Calculated properties

crystal, space group, theory, cell volume V (Z = 2) [Å³]
Mg7Sc14Ti2Te28Se4, Cm, r2SCAN+rVV10, 3338
Zr3MoN2, Imm2, MACE-MPA-0 (machine-learned potential), 183.2